Computed values

r²SCAN predicts that Hf3Fe2Co [P4/mmm] has a maximum ρλ over the transport axes of 18.1 ×10⁻¹⁶ Ω m².